Calculated properties

OFR2 gives tetragonal BaMgAu2Sn in I-4m2, No. 119 a volume of the conventional unit cell of 248.4 Å³, a number of formula units Z of 2 and a volume per atom of 24.84 Å³.

GGA-PBEsol gives CoAgAl in I4mm a volume of the conventional unit cell of 80.34 Å³ and a number of atoms in the cell of 6.

HSE gives cubic TiRuIrAl in F-43m, No. 216 a volume of the conventional unit cell of 220.1 Å³, a number of formula units Z of 4 and a volume per atom of 13.75 Å³.

r2SCAN+D4 gives Li2Cd(CO3)2 in R-3 a volume of the conventional unit cell (hexagonal axes, Z = 3) of 335.6 Å³.

GGA-PBEsol gives Nb3Mo2Rh in Cmmm a volume of the conventional unit cell of 385.0 Å³ and a number of atoms in the cell of 24.

GGA-PBE gives monoclinic KCrAs2O7 in C2, No. 5 a volume of the conventional unit cell of 405.0 Å³ and a number of formula units Z of 2.

HISS gives monoclinic Y2CuAgSn in Pm, No. 6 a volume of the conventional unit cell of 113.8 Å³, a number of atoms in the cell of 5 and a volume per atom of 22.75 Å³.

r²SCAN predicts that V3W6Cr2 in C2/m has a volume of the conventional unit cell of 322.1 Å³ and a number of atoms in the cell of 22.

AM05 gives chalcopyrite silver indium sulfide a volume of the conventional unit cell of 385.0 Å³ and a number of formula units Z of 4.

PET-MAD-S 1.6 (machine-learned potential) predicts that orthorhombic Hf3Zr2TiAg6 in Cmm2, No. 35 has a volume of the conventional unit cell (Z = 2) of 461.0 Å³.

r²SCAN predicts that trigonal MgPb2S3 in P-3m1, No. 164 has a volume of the conventional unit cell (Z = 1) of 141.5 Å³.

HSE predicts that tetragonal Cu3CS4 in I-42m, No. 121 has a volume of the conventional unit cell (16 atoms) of 249.3 Å³ and a volume per atom of 15.58 Å³.

r²SCAN gives Ba2UMnS4O2 in I4/mmm a volume of the conventional unit cell (20 atoms) of 444.1 Å³ and a volume per atom of 22.21 Å³.

r²SCAN gives MoP2 in Pa-3 a volume of the conventional unit cell (12 atoms) of 218.0 Å³.

r²SCAN predicts that tetragonal ordered HfSi0.5Ge0.5O4 in I-4m2, No. 119 has a volume of the conventional unit cell of 266.6 Å³ and a number of atoms in the cell of 24.

PET-OMat-S (machine-learned potential) gives tetragonal YSb2 in P4/nmm, No. 129 a volume of the conventional unit cell of 167.5 Å³ and a number of atoms in the cell of 6.

DFT-LDA gives rhombohedral gold (Au) in R-3m, No. 166 a volume of the conventional unit cell (hexagonal axes) of 151.5 Å³ and a number of atoms in the cell of 9.

GGA-PBE predicts that cubic Li2AuGe in F-43m, No. 216 has a volume of the conventional unit cell of 244.7 Å³ and a number of formula units Z of 4.

r²SCAN predicts that tetragonal AuCuAl2Te4 in I-42m, No. 121 has a volume of the conventional unit cell of 458.4 Å³ and a number of atoms in the cell of 16.

GFN1-xTB (tight binding) gives rhombohedral In2B5P3As4 in R3m, No. 160 (remark: doubtful: this method may have relaxed the cell to another structure than the given one) a volume of the conventional unit cell (hexagonal axes) of 661.4 Å³ and a number of atoms in the cell of 42.

GAM predicts that monoclinic Ba2AlTe4 in P21/m, No. 11 has a volume of the conventional unit cell (14 atoms) of 563.0 Å³.

PET-OMat-S+D3(BJ) (machine-learned potential) predicts that monoclinic I2Br in C2, No. 5 has a volume of the conventional unit cell (12 atoms) of 470.7 Å³.

rVV10 gives cubic aluminum phosphide a volume of the conventional unit cell of 168.2 Å³ and a number of atoms in the cell of 8.

GGA-PBEsol gives cubic nickel rhodite (NiRh2O4) in Fd-3m, No. 227 (remark: not the ground state) a volume of the conventional unit cell of 600.3 Å³, a number of atoms in the cell of 56 and a volume per atom of 10.72 Å³.